DFT results

Within r2SCAN, Zr<sub>3</sub>CBi [Cmmm, no. 65] is found to have an imaginary dielectric function ε<sub>2</sub> (interband only) at 3 eV of 12 and an imaginary dielectric function ε<sub>2</sub> (interband only) at 5 eV of 11.

Within r2SCAN, ScMgIrPt [F-43m, no. 216] is found to have an imaginary dielectric function ε<sub>2</sub> (interband only) at 3 eV of 6.3 and an imaginary dielectric function ε<sub>2</sub> (interband only) at 5 eV of 12.

Within r2SCAN, ScPtAuIn [F-43m] is found to have an imaginary dielectric function ε<sub>2</sub> (interband only) at 3 eV of 9.7 and an imaginary dielectric function ε<sub>2</sub> (interband only) at 5 eV of 10.

Pd<sub>5</sub>Ge [C2/m, no. 12] was studied in r2SCAN, where its imaginary dielectric function ε<sub>2</sub> (interband only) at 0.5 eV equals 69, its imaginary dielectric function ε<sub>2</sub> (interband only) at 0.75 eV equals 47, its imaginary dielectric function ε<sub>2</sub> (interband only) at 1 eV equals 37, its imaginary dielectric function ε<sub>2</sub> (interband only) at 1.25 eV equals 31, its imaginary dielectric function ε<sub>2</sub> (interband only) at 1.5 eV equals 23 and its imaginary dielectric function ε<sub>2</sub> (interband only) at 2 eV equals 16.

Mg<sub>5</sub>Zn [Amm2, no. 38] was studied in r2SCAN, where its imaginary dielectric function ε<sub>2</sub> (interband only) at 0.5 eV equals 102, its imaginary dielectric function ε<sub>2</sub> (interband only) at 0.75 eV equals 114, its imaginary dielectric function ε<sub>2</sub> (interband only) at 1 eV equals 111, its imaginary dielectric function ε<sub>2</sub> (interband only) at 1.25 eV equals 60, its imaginary dielectric function ε<sub>2</sub> (interband only) at 1.5 eV equals 34 and its imaginary dielectric function ε<sub>2</sub> (interband only) at 2 eV equals 11.

Within r2SCAN, YMnCoSi<sub>2</sub> [I-4m2, no. 119] is found to have an imaginary dielectric function ε<sub>2</sub> (interband only) at 0.5 eV of 34, an imaginary dielectric function ε<sub>2</sub> (interband only) at 0.75 eV of 28, an imaginary dielectric function ε<sub>2</sub> (interband only) at 1 eV of 36, an imaginary dielectric function ε<sub>2</sub> (interband only) at 1.25 eV of 29, an imaginary dielectric function ε<sub>2</sub> (interband only) at 1.5 eV of 20 and an imaginary dielectric function ε<sub>2</sub> (interband only) at 2 eV of 15.

Within r2SCAN, La3Au2Al4 [C2/m] is found to have an imaginary dielectric function ε<sub>2</sub> (interband only) at 0.5 eV of 67, an imaginary dielectric function ε<sub>2</sub> (interband only) at 0.75 eV of 43, an imaginary dielectric function ε<sub>2</sub> (interband only) at 1 eV of 33, an imaginary dielectric function ε<sub>2</sub> (interband only) at 1.25 eV of 26, an imaginary dielectric function ε<sub>2</sub> (interband only) at 1.5 eV of 23 and an imaginary dielectric function ε<sub>2</sub> (interband only) at 2 eV of 18.

NbRh<sub>4</sub>Pt<sub>4</sub> [I4/mmm, no. 139] was studied in r2SCAN, where its imaginary dielectric function ε<sub>2</sub> (interband only) at 3 eV equals 23 and its imaginary dielectric function ε<sub>2</sub> (interband only) at 5 eV equals 5.9.

SrAg3In9 [C2/m] was studied in r2SCAN, where its imaginary dielectric function ε<sub>2</sub> (interband only) at 3 eV equals 7.8 and its imaginary dielectric function ε<sub>2</sub> (interband only) at 5 eV equals 2.0.

Y2Hf3Zn2 [R3m] was studied in r2SCAN, where its imaginary dielectric function ε<sub>2</sub> (interband only) at 0.5 eV equals 63, its imaginary dielectric function ε<sub>2</sub> (interband only) at 0.75 eV equals 49, its imaginary dielectric function ε<sub>2</sub> (interband only) at 1 eV equals 37, its imaginary dielectric function ε<sub>2</sub> (interband only) at 1.25 eV equals 29, its imaginary dielectric function ε<sub>2</sub> (interband only) at 1.5 eV equals 24 and its imaginary dielectric function ε<sub>2</sub> (interband only) at 2 eV equals 22.

Y<sub>6</sub>InGa<sub>2</sub> [Immm, no. 71] was studied in r2SCAN, where its imaginary dielectric function ε<sub>2</sub> (interband only) at 3 eV equals 9.4 and its imaginary dielectric function ε<sub>2</sub> (interband only) at 5 eV equals 7.0.

Ag<sub>2</sub>As<sub>3</sub>Se<sub>6</sub> [C2/m, no. 12] was studied in r2SCAN, where its imaginary dielectric function ε<sub>2</sub> (interband only) at 3 eV equals 34 and its imaginary dielectric function ε<sub>2</sub> (interband only) at 5 eV equals 4.1.

Within r2SCAN, Ca<sub>4</sub>RhPd<sub>3</sub> [P4/mmm, no. 123] is found to have an imaginary dielectric function ε<sub>2</sub> (interband only) at 3 eV of 4.8 and an imaginary dielectric function ε<sub>2</sub> (interband only) at 5 eV of 3.1.

Sc3GeN [Pm-3m] was studied in r2SCAN, where its imaginary dielectric function ε<sub>2</sub> (interband only) at 3 eV equals 9.8 and its imaginary dielectric function ε<sub>2</sub> (interband only) at 5 eV equals 11.

YSc<sub>2</sub>Pd<sub>4</sub>Ga [R-3m, no. 166] was studied in r2SCAN, where its imaginary dielectric function ε<sub>2</sub> (interband only) at 0.5 eV equals 128, its imaginary dielectric function ε<sub>2</sub> (interband only) at 0.75 eV equals 51, its imaginary dielectric function ε<sub>2</sub> (interband only) at 1 eV equals 33, its imaginary dielectric function ε<sub>2</sub> (interband only) at 1.25 eV equals 18, its imaginary dielectric function ε<sub>2</sub> (interband only) at 1.5 eV equals 16 and its imaginary dielectric function ε<sub>2</sub> (interband only) at 2 eV equals 9.9.

YIrP [I41md] was studied in r2SCAN, where its imaginary dielectric function ε<sub>2</sub> (interband only) at 0.5 eV equals 46, its imaginary dielectric function ε<sub>2</sub> (interband only) at 0.75 eV equals 19, its imaginary dielectric function ε<sub>2</sub> (interband only) at 1 eV equals 24, its imaginary dielectric function ε<sub>2</sub> (interband only) at 1.25 eV equals 20, its imaginary dielectric function ε<sub>2</sub> (interband only) at 1.5 eV equals 19 and its imaginary dielectric function ε<sub>2</sub> (interband only) at 2 eV equals 14.

ZrTiRh [P4/nmm, no. 129] was studied in r2SCAN, where its imaginary dielectric function ε<sub>2</sub> (interband only) at 0.5 eV equals 89, its imaginary dielectric function ε<sub>2</sub> (interband only) at 0.75 eV equals 52, its imaginary dielectric function ε<sub>2</sub> (interband only) at 1 eV equals 45, its imaginary dielectric function ε<sub>2</sub> (interband only) at 1.25 eV equals 36, its imaginary dielectric function ε<sub>2</sub> (interband only) at 1.5 eV equals 30 and its imaginary dielectric function ε<sub>2</sub> (interband only) at 2 eV equals 32.

Within r2SCAN, Pd12GaSb3 [P4/mmm] is found to have an imaginary dielectric function ε<sub>2</sub> (interband only) at 0.5 eV of 36, an imaginary dielectric function ε<sub>2</sub> (interband only) at 0.75 eV of 25, an imaginary dielectric function ε<sub>2</sub> (interband only) at 1 eV of 32, an imaginary dielectric function ε<sub>2</sub> (interband only) at 1.25 eV of 40, an imaginary dielectric function ε<sub>2</sub> (interband only) at 1.5 eV of 43 and an imaginary dielectric function ε<sub>2</sub> (interband only) at 2 eV of 34.

Within r2SCAN, Zr2PtSi2 [C2/m] is found to have an imaginary dielectric function ε<sub>2</sub> (interband only) at 3 eV of 14 and an imaginary dielectric function ε<sub>2</sub> (interband only) at 5 eV of 10.

Within r2SCAN, Pr5Ge3C [P63/mcm] is found to have an imaginary dielectric function ε<sub>2</sub> (interband only) at 3 eV of 10 and an imaginary dielectric function ε<sub>2</sub> (interband only) at 5 eV of 11.

ZrIr6Al5 [Cmmm] was studied in r2SCAN, where its imaginary dielectric function ε<sub>2</sub> (interband only) at 0.5 eV equals 55, its imaginary dielectric function ε<sub>2</sub> (interband only) at 0.75 eV equals 41, its imaginary dielectric function ε<sub>2</sub> (interband only) at 1 eV equals 20, its imaginary dielectric function ε<sub>2</sub> (interband only) at 1.25 eV equals 14, its imaginary dielectric function ε<sub>2</sub> (interband only) at 1.5 eV equals 14 and its imaginary dielectric function ε<sub>2</sub> (interband only) at 2 eV equals 13.

Within r2SCAN, Rb<sub>2</sub>CdNpO<sub>6</sub> [Fm-3m, no. 225] is found to have an imaginary dielectric function ε<sub>2</sub> (interband only) at 0.5 eV of 5.9, an imaginary dielectric function ε<sub>2</sub> (interband only) at 0.75 eV of 6.6, an imaginary dielectric function ε<sub>2</sub> (interband only) at 1 eV of 0.44, an imaginary dielectric function ε<sub>2</sub> (interband only) at 1.25 eV of 0.20, an imaginary dielectric function ε<sub>2</sub> (interband only) at 1.5 eV of 0.26 and an imaginary dielectric function ε<sub>2</sub> (interband only) at 2 eV of 0.45.

VIr<sub>2</sub>Al<sub>8</sub> [Immm, no. 71] was studied in r2SCAN, where its imaginary dielectric function ε<sub>2</sub> (interband only) at 0.5 eV equals 8.4, its imaginary dielectric function ε<sub>2</sub> (interband only) at 0.75 eV equals 13, its imaginary dielectric function ε<sub>2</sub> (interband only) at 1 eV equals 19, its imaginary dielectric function ε<sub>2</sub> (interband only) at 1.25 eV equals 20, its imaginary dielectric function ε<sub>2</sub> (interband only) at 1.5 eV equals 23 and its imaginary dielectric function ε<sub>2</sub> (interband only) at 2 eV equals 17.

Within r2SCAN, Pd4AuB [C2/c] is found to have an imaginary dielectric function ε<sub>2</sub> (interband only) at 0.5 eV of 90, an imaginary dielectric function ε<sub>2</sub> (interband only) at 0.75 eV of 38, an imaginary dielectric function ε<sub>2</sub> (interband only) at 1 eV of 28, an imaginary dielectric function ε<sub>2</sub> (interband only) at 1.25 eV of 25, an imaginary dielectric function ε<sub>2</sub> (interband only) at 1.5 eV of 22 and an imaginary dielectric function ε<sub>2</sub> (interband only) at 2 eV of 17.

BaCo2Ga6Al3 [P6/mmm] was studied in r2SCAN, where its imaginary dielectric function ε<sub>2</sub> (interband only) at 0.5 eV equals 4.4, its imaginary dielectric function ε<sub>2</sub> (interband only) at 0.75 eV equals 5.5, its imaginary dielectric function ε<sub>2</sub> (interband only) at 1 eV equals 16, its imaginary dielectric function ε<sub>2</sub> (interband only) at 1.25 eV equals 27, its imaginary dielectric function ε<sub>2</sub> (interband only) at 1.5 eV equals 31 and its imaginary dielectric function ε<sub>2</sub> (interband only) at 2 eV equals 35.

Within r2SCAN, Y<sub>3</sub>Sc [P-6m2, no. 187] is found to have an imaginary dielectric function ε<sub>2</sub> (interband only) at 0.5 eV of 28, an imaginary dielectric function ε<sub>2</sub> (interband only) at 0.75 eV of 29, an imaginary dielectric function ε<sub>2</sub> (interband only) at 1 eV of 28, an imaginary dielectric function ε<sub>2</sub> (interband only) at 1.25 eV of 24, an imaginary dielectric function ε<sub>2</sub> (interband only) at 1.5 eV of 22 and an imaginary dielectric function ε<sub>2</sub> (interband only) at 2 eV of 20.

ZrMo<sub>3</sub>B<sub>2</sub>C<sub>2</sub> [Amm2, no. 38] was studied in r2SCAN, where its imaginary dielectric function ε<sub>2</sub> (interband only) at 0.5 eV equals 41, its imaginary dielectric function ε<sub>2</sub> (interband only) at 0.75 eV equals 51, its imaginary dielectric function ε<sub>2</sub> (interband only) at 1 eV equals 48, its imaginary dielectric function ε<sub>2</sub> (interband only) at 1.25 eV equals 36, its imaginary dielectric function ε<sub>2</sub> (interband only) at 1.5 eV equals 27 and its imaginary dielectric function ε<sub>2</sub> (interband only) at 2 eV equals 21.

Within r2SCAN+rVV10, CaAs [P6<sub>3</sub>/mmc, no. 194] is found to have an imaginary dielectric function ε<sub>2</sub> (interband only) at 3 eV of 3.0 and an imaginary dielectric function ε<sub>2</sub> (interband only) at 5 eV of 7.4.

Within r2SCAN, Mg<sub>2</sub>Pd<sub>6</sub>Au [P4<sub>2</sub>/mnm, no. 136] is found to have an imaginary dielectric function ε<sub>2</sub> (interband only) at 3 eV of 11 and an imaginary dielectric function ε<sub>2</sub> (interband only) at 5 eV of 5.1.

La<sub>2</sub>Rh<sub>6</sub>B [Fm-3m, no. 225] was studied in r2SCAN, where its imaginary dielectric function ε<sub>2</sub> (interband only) at 0.5 eV equals 53, its imaginary dielectric function ε<sub>2</sub> (interband only) at 0.75 eV equals 34, its imaginary dielectric function ε<sub>2</sub> (interband only) at 1 eV equals 21, its imaginary dielectric function ε<sub>2</sub> (interband only) at 1.25 eV equals 27, its imaginary dielectric function ε<sub>2</sub> (interband only) at 1.5 eV equals 26 and its imaginary dielectric function ε<sub>2</sub> (interband only) at 2 eV equals 15.

Within r2SCAN, Sr3Pt2Zn9 [Immm] is found to have an imaginary dielectric function ε<sub>2</sub> (interband only) at 0.5 eV of 114, an imaginary dielectric function ε<sub>2</sub> (interband only) at 0.75 eV of 60, an imaginary dielectric function ε<sub>2</sub> (interband only) at 1 eV of 37, an imaginary dielectric function ε<sub>2</sub> (interband only) at 1.25 eV of 27, an imaginary dielectric function ε<sub>2</sub> (interband only) at 1.5 eV of 21 and an imaginary dielectric function ε<sub>2</sub> (interband only) at 2 eV of 13.

Within r2SCAN, Mg<sub>2</sub>Rh<sub>4</sub>In<sub>2</sub>B [I4/mmm, no. 139] is found to have an imaginary dielectric function ε<sub>2</sub> (interband only) at 0.5 eV of 14, an imaginary dielectric function ε<sub>2</sub> (interband only) at 0.75 eV of 14, an imaginary dielectric function ε<sub>2</sub> (interband only) at 1 eV of 19, an imaginary dielectric function ε<sub>2</sub> (interband only) at 1.25 eV of 20, an imaginary dielectric function ε<sub>2</sub> (interband only) at 1.5 eV of 21 and an imaginary dielectric function ε<sub>2</sub> (interband only) at 2 eV of 12.